Calculated properties

Crystal, Theory, Remark, Result
Os(0001)/ZrO2-terminated BaZrO₃(001) (cubic perovskite structure) interface, r2SCAN+rVV10, this method failed a lab check: a work of adhesion's change between two substrates, "reversible work per unit area to separate the interface into two free surfaces 1.27 J/m2; effective work of adhesion min(W_sep, 2γ_metal) 1.27 J/m2; Young's contact angle 131 degrees"
SrF₂(111) [Fm3̄m]/SrIn₂P₂(0001) [P6₃/mmc] stack, r2SCAN+rVV10, -, work per unit area to separate the interface into two free surfaces 0.409 J/m2; shortest film–substrate distance 3.30 Å; interfacial dipole energy -0.263 eV